First-principles data

Calculations on Rb$_2$ZnO$_2$ in Ibam with GLLB-SC yield a calculated offset of the lowest direct bandgap above the fundamental bandgap with the GLLB-SC functional of 0.00 eV.